PBE gives alpha-magnesium hydride (space group P4₂/mnm) a calculated minimum vertical band gap of 4.607 eV.